Calculated properties

CaLaNiCu (Amm2, no. 38), uniaxially strained by -4.5% along [001], zero transverse strain; HSEsol; density of states N(E) averaged over approximately EF ± 0.2 eV 0.555 states/eV per atom; average Fermi velocity 4.320 10⁵ m/s; strain energy 8.856 meV atom⁻¹; uniaxial stress (tension positive) -3.104 GPa